DFT results

compound  symmetry  theory  CIELAB lightness L*  redness (a*)  b* value  CIELAB chroma C*
Au1 Ir2 La6 Rh1  R3  DFT-r2SCAN  72  3  -1  3